First-principles data

1. orthorhombic copper cadmium iodide (Cu2CdI4) (Fmm2): HSE06 conventional cell volume 964.6 Å³, number of atoms in the cell 28
2. orthorhombic barium thulium copper oxide (BaTm2CuO5) (Pnma): r2SCAN+U unit cell volume (36 atoms) 473.8 Å³
3. cubic intermetallic Y2PdGa (Fm-3m): r2SCAN unit-cell volume (16 atoms) 356.1 Å³
4. tetragonal intermetallic Ta2NbRu2Cu (P4mm): PET-OMat-S (machine-learned potential) (remark: doubtful: it relaxed to a cell whose proportions differ from the given one's by over 8%) unit cell volume 94.49 Å³, number of formula units Z 1
5. Tl3HgNbO5 (Cm): r2SCAN+rVV10 unit cell volume 346.8 Å³, number of formula units Z 2, volume per atom 17.34 Å³
6. Cd2SnSiAs4 (I-4): SevenNet-l3i5 (machine-learned potential) conventional cell volume (16 atoms) 433.9 Å³
7. cubic strontium copper tungsten oxide (Sr2CuWO6) (Fm-3m): r2SCAN conventional cell volume 498.4 Å³, number of atoms in the cell 40
8. Ni3Fe5 (Cmmm): PBEsol unit cell volume 173.5 Å³, number of atoms in the cell 16
9. HPbOI (Pnma): PBEsol unit cell volume 335.7 Å³, number of atoms in the cell 16, volume per atom 20.98 Å³
10. hexagonal intermetallic CoPd (P-6m2): TPSS unit cell volume (2 atoms) 26.05 Å³
11. monoclinic In1 Sb1 Te3 (Cm): HSE06+D3(BJ) unit cell volume 297.6 Å³, number of atoms in the cell 10, volume per atom 29.76 Å³
12. orthorhombic barium calcium sulfide (Ba3CaS4) (Cmmm): HSE06 volume of the conventional unit cell (16 atoms) 487.1 Å³
13. tetragonal barium tantalum phosphide (BaTa2P2) (I4/mmm): SOGGA11 unit cell volume 226.7 Å³, number of atoms in the cell 10
14. CdSeO3 (R-3): r2SCAN+rVV10 cell volume (hexagonal axes, Z = 6) 440.4 Å³, volume per atom 14.68 Å³
15. cubic intermetallic Ta6NiAl (Pm-3): HSE06 unit cell volume (8 atoms) 134.4 Å³
16. RhSi (P21/c): r2SCAN0 unit cell volume (Z = 4) 102.1 Å³